Computed values

Q: What does DFT-PBEsol give for YGe$_3$ (yttrium germanide) in Cmcm?
A: The unit cell volume (16 atoms) is 320.2 Å³ and the volume per atom is 20.01 Å³.

Task: estimate the DFT-r2SCAN result for NbSb$_6$O$_{12}$ in R-3.
Answer: conventional cell volume (hexagonal axes, Z = 3) 898.4 Å³

Q: What does PET-OMat-S (machine-learned potential) give for La2CuGa in Pmm2?
A: The unit cell volume is 99.68 Å³, the number of formula units Z is 1 and the volume per atom is 24.92 Å³.

Task: estimate the r²SCAN+rVV10 result for Y$_3$SbTe$_6$ in C2/m.
Answer: volume of the unit cell (Z = 2) 694.0 Å³ and volume per atom 34.70 Å³

Q: What does DFT-r2SCAN give for CaDyScSe$_4$ (calcium dysprosium scandium selenide) in P2/m?
A: The unit cell volume (7 atoms) is 191.0 Å³ and the volume per atom is 27.29 Å³.

Task: estimate the MACE-MPA-0+D3(BJ) (machine-learned potential) result for La$_2$In$_2$O$_4$I$_3$Br in I4mm.
Answer: unit cell volume 572.5 Å³, number of formula units Z 2 and volume per atom 23.85 Å³

Task: estimate the GFN1-xTB (tight binding) result for HfV$_3$C$_4$ (hafnium vanadium carbide) in C2/m.
Answer: unit cell volume (16 atoms) 149.3 Å³

Task: estimate the MACE-MPA-0 (machine-learned potential) result for NaBe$_4$P$_3$ (sodium beryllium phosphide) in C2/m.
Answer: volume of the conventional unit cell 228.2 Å³ and number of atoms in the cell 16

Task: estimate the r²SCAN+rVV10 result for CsCu$_2$NbSe$_2$S$_2$ in P-4.
Answer: unit cell volume (32 atoms) 973.4 Å³

Q: What does DFT-PBEsol give for YAgCuIn intermetallic in Imm2?
A: The cell volume is 152.0 Å³, the number of atoms in the cell is 8 and the volume per atom is 19.00 Å³.

Task: estimate the DFT-r2SCAN result for TiCr$_2$H$_6$ (titanium chromium hydride) in Immm.
Answer: cell volume (Z = 2) 121.7 Å³ and volume per atom 6.760 Å³

Q: What does DFT-r2SCAN give for BaNiZnGa2 in P4/mmm?
A: The cell volume is 104.5 Å³, the number of formula units Z is 1 and the volume per atom is 20.90 Å³.